Computed values

Gd5Y11O24 (P1), (01-1) surface, ending in YO2 over O, from the bulk band edges; r2SCAN; surface ionization energy 5.04 eV
Cs2Li3GaO4 (Ibam); r2SCAN; lattice thermal conductivity in its best direction at 300 K by the Boltzmann equation in r2SCAN 4.46 W/(m K)